Computed values

Nb2MgO4 in No. 57 | HSE06 | calculated band gap Eg 2.04 eV
La6SeS5 in No. 12 | HSE06 | calculated band gap Eg 0.00 eV
GaAlCu3NiHf2 in No. 156, 1:1 superlattice | OFR2 | calculated band gap Eg 0.00 eV
LuLi3At6 in No. 5 | HSE06 | calculated band gap Eg 3.73 eV
PbSr4S5 in No. 87, (110) surface plane, 13.3 Å thick film | HSE06 | calculated band gap Eg 3.17 eV
TaVNi6 in Pmm2, 1 + 1 superlattice | PBEsol | calculated band gap Eg 0.00 eV
α-hafnium oxide phosphate | r2SCAN | calculated band gap Eg 5.58 eV
AlNaSiSe4 in No. 82 | rSCAN | calculated band gap Eg 3.48 eV